Simulation summary

With r²SCAN, we obtain for a dilute Cu impurity in cubic AlNTi3 (Pm-3m) (remark: it replaces Al; with a chemical potential of -0.78 eV for the replaced atom) a solution energy E_sol (elemental solute reference) of -0.34 eV. With r²SCAN+rVV10, we obtain for a dilute Si impurity in Td-tungsten telluride (remark: it replaces Te; with a chemical potential of -0.17 eV for the replaced atom) a solution energy E_sol (elemental solute reference) of 0.78 eV. Calculations on a dilute Mo solute in Pt (Fm-3m) with r²SCAN (remark: it replaces Pt) yield a solution energy E_sol (elemental solute reference) of -1.79 eV, a solution energy at the solubility limit of 0.14 eV, a ΔV on adding the solute of -0.3 Å³ per solute atom and an E_bind of the solute with its most strongly bound neighboring vacancy of -0.11 eV. With r²SCAN+rVV10, we obtain for a dilute Mn impurity in rhombohedral Bi3Se4 (R-3m) (remark: it replaces Bi; with a chemical potential of 0.0 eV for the replaced atom) a solution energy E_sol (elemental solute reference) of -1.24 eV. With r²SCAN, we obtain for a dilute Mn solute in SrPdIn2 (Cmcm) (remark: it replaces In; with a chemical potential of -0.63 eV for the replaced atom) a solution energy E_sol (elemental solute reference) of 0.22 eV. Calculations on a dilute Bi impurity in WC-type niobium mononitride with r²SCAN (remark: it replaces Nb; with a chemical potential of -1.63 eV for the replaced atom) yield a solution energy E_sol (elemental solute reference) of 5.26 eV. With r²SCAN, we obtain for a dilute S impurity in cubic C3NTa4 (Pm-3m) (remark: it replaces N; with a chemical potential of -1.7 eV for the replaced atom) a solution energy E_sol (elemental solute reference) of 0.78 eV. With r²SCAN, we obtain for a dilute Al impurity in tetragonal CoGa3 (P42/mnm) (remark: it replaces Ga; with a chemical potential of -0.14 eV for the replaced atom) a solution energy E_sol (elemental solute reference) of -0.35 eV. With r²SCAN, we obtain for a dilute Si impurity in beta-tin (remark: it replaces Sn) a solution energy E_sol (elemental solute reference) of 0.92 eV, a ΔV on adding the solute of -11.1 Å³ per solute atom and an E_bind of the solute with its most strongly bound neighboring vacancy of 0.06 eV. Calculations on a dilute In solute in DyTiGe (P4/nmm) with r²SCAN (remark: it replaces Ge; with a chemical potential of -2.39 eV for the replaced atom) yield a solution energy E_sol (elemental solute reference) of -0.71 eV. Calculations on a dilute Ga solute in W (Pm-3n) with r²SCAN (remark: it replaces W) yield a solution energy E_sol (elemental solute reference) of 0.51 eV, a ΔV on adding the solute of -2.8 Å³ per solute atom and an E_bind of the solute with its most strongly bound neighboring vacancy of 0.34 eV. With r²SCAN, we obtain for a dilute Fe impurity in orthorhombic ordered TiGe0.5Si1.5 (Pmmn) (remark: it replaces Si; with a chemical potential of -0.05 eV for the replaced atom) a solution energy E_sol (elemental solute reference) of 0.34 eV.